Computed values

| Crystal | Symmetry | Case | Functional | Energy difference ΔE with respect to the unstrained lattice [meV atom⁻¹] | Half-trace of the in-plane stress tensor (compression negative) [GPa] |
|---|---|---|---|---|---|
| rhombohedral Sn2Ge3SeTe4 | #160 | (11-20) in-plane biaxial strain of -2.4%, no out-of-plane cell relaxation | rev-vdW-DF2 | 9.710 | -2.342 |